Tl3Hf7TaSb4S24 (P312) | r2SCAN | Wulff area fraction of the main facet family: 64 % | equilibrium morphology flatness: 4.75 | elongation of the equilibrium crystal shape: 1 | ΔE_f (5 nm particle): -1.145 eV per atom
Tl2ZnF4 (I4/mmm) | PET-MAD-S 1.6 (machine-learned potential) | elastic tensor component C11: 75.64 GPa | elastic tensor component C12: 30.75 GPa | elastic tensor component C13: 28.89 GPa | elastic tensor component C33: 62.33 GPa | elastic tensor component C44: -0.53 GPa
AuTe2S (P-1), 300 K | r2SCAN+rVV10 (remark: metallic, and in good metals electrons carry most of the heat; the lattice part leaves out scattering by electrons, so may be too high) | intragrain lattice thermal conductivity along a for a grain size of 100 nm: 1.4 W m⁻¹ K⁻¹ | b-axis κ_ph within one 100 nm crystallite: 0.84 W m⁻¹ K⁻¹ | lattice thermal conductivity κ_L of an individual 100 nm crystallite along the c axis: 0.49 W m⁻¹ K⁻¹
CrTi2N3 (Immm) | PBEsol | calculated density: 5.84 g cm⁻³ | energy relative to competing phases: 63 meV/atom | Fermi-level density of states: 0.36 per eV per atom